{"compound": "monoclinic RbEuP₄O₁₂", "space_group": "P2₁/c, no. 14", "method": "r²SCAN", "4p orbital population per Rb atom (occupied states)": 6.0, "centroid of the occupied Rb 4p PDOS (E_VBM = 0) [eV]": -8.22, "5d orbital population per Eu atom (occupied states)": 1.1, "centroid of the occupied Eu 5d PDOS (E_VBM = 0) [eV]": -3.55, "4f orbital population per Eu atom (occupied states)": 6.1, "centroid of the occupied Eu 4f PDOS (E_VBM = 0) [eV]": -0.73}
{"compound": "hexagonal Cr₂CAs", "space_group": "P6₃/mmc, no. 194", "method": "r²SCAN", "3d orbital population per Cr atom (occupied states)": 5.0, "chromium 3d band centre (filled states only, Fermi level at zero) [eV]": -2.54, "2p orbital population per C atom (occupied states)": 3.4, "carbon 2p band centre (filled states only, Fermi level at zero) [eV]": -4.13, "4s orbital population per As atom (occupied states)": 1.6, "arsenic 4s band centre (filled states only, Fermi level at zero) [eV]": -11.52}
{"compound": "trigonal Fr₃NaCd₂F₉", "space_group": "P3̄m1, no. 164", "method": "r²SCAN", "4d orbital population per Cd atom (occupied states)": 9.8, "cadmium 4d band centre (filled states only, Fermi level at zero) [eV]": -5.47, "2p orbital population per F atom (occupied states)": 5.7, "fluorine 2p band centre (filled states only, Fermi level at zero) [eV]": -1.38}
{"compound": "Tl2B12H12", "space_group": "Fm-3", "method": "r²SCAN", "1s orbital population per H atom (occupied states)": 0.9, "centroid of the occupied H 1s PDOS (E_VBM = 0) [eV]": -2.93}
{"compound": "tetragonal VCr₂Si", "space_group": "P4₂/mmc, no. 131", "method": "r²SCAN", "3d orbital population per V atom (occupied states)": 4.1, "vanadium 3d band centre (filled states only, Fermi level at zero) [eV]": -2.11, "3d orbital population per Cr atom (occupied states)": 5.3, "chromium 3d band centre (filled states only, Fermi level at zero) [eV]": -2.24, "3p orbital population per Si atom (occupied states)": 3.0, "silicon 3p band centre (filled states only, Fermi level at zero) [eV]": -4.18}
{"compound": "cubic Tb₃Al", "space_group": "Pm3̄m, no. 221", "method": "r²SCAN", "5d orbital population per Tb atom (occupied states)": 2.2, "terbium 5d band centre (filled states only, Fermi level at zero) [eV]": -1.28, "3p orbital population per Al atom (occupied states)": 2.4, "aluminum 3p band centre (filled states only, Fermi level at zero) [eV]": -1.59}
{"compound": "trigonal Li₂ThI₆", "space_group": "P3̄1c, no. 163", "method": "r²SCAN+rVV10", "6d orbital population per Th atom (occupied states)": 2.3, "5f orbital population per Th atom (occupied states)": 0.6, "centroid of the occupied Th 5f PDOS (E_VBM = 0) [eV]": -0.70, "5p orbital population per I atom (occupied states)": 5.3, "centroid of the occupied I 5p PDOS (E_VBM = 0) [eV]": -1.17}
{"compound": "hexagonal Ag₅Co₃F₁₂", "space_group": "P6̄2m, no. 189", "method": "r²SCAN+U", "4d orbital population per Ag atom (occupied states)": 9.9, "silver 4d band centre (filled states only, Fermi level at zero) [eV]": -0.97, "3d orbital population per Co atom (occupied states)": 7.0, "cobalt 3d band centre (filled states only, Fermi level at zero) [eV]": -3.20, "2p orbital population per F atom (occupied states)": 5.7, "fluorine 2p band centre (filled states only, Fermi level at zero) [eV]": -4.11}
{"compound": "orthorhombic MnRhGe", "space_group": "Pnma, no. 62", "method": "r²SCAN", "4p orbital population per Ge atom (occupied states)": 3.1, "germanium 4p band centre (filled states only, Fermi level at zero) [eV]": -4.12}
{"compound": "tetragonal Ra₂Mn₂OSe₂F₂", "space_group": "I4/mmm, no. 139", "method": "r²SCAN", "3d orbital population per Mn atom (occupied states)": 5.3, "centroid of the occupied Mn 3d PDOS (E_VBM = 0) [eV]": -3.10, "2p orbital population per O atom (occupied states)": 5.2, "centroid of the occupied O 2p PDOS (E_VBM = 0) [eV]": -4.03, "4p orbital population per Se atom (occupied states)": 5.3, "centroid of the occupied Se 4p PDOS (E_VBM = 0) [eV]": -2.81}
{"compound": "Sr2LaCu3O7", "space_group": "Pmmm", "method": "r²SCAN", "5d orbital population per La atom (occupied states)": 1.2, "lanthanum 5d band centre (filled states only, Fermi level at zero) [eV]": -3.54, "4f orbital population per La atom (occupied states)": 0.3, "lanthanum 4f band centre (filled states only, Fermi level at zero) [eV]": -2.26, "3d orbital population per Cu atom (occupied states)": 9.2, "copper 3d band centre (filled states only, Fermi level at zero) [eV]": -2.87}
{"compound": "KMn2O4", "space_group": "P-1", "method": "r²SCAN+U", "3p orbital population per K atom (occupied states)": 5.9, "centroid of the occupied K 3p PDOS (E_VBM = 0) [eV]": -13.33, "3d orbital population per Mn atom (occupied states)": 4.9, "centroid of the occupied Mn 3d PDOS (E_VBM = 0) [eV]": -4.47, "2p orbital population per O atom (occupied states)": 5.0, "centroid of the occupied O 2p PDOS (E_VBM = 0) [eV]": -3.86}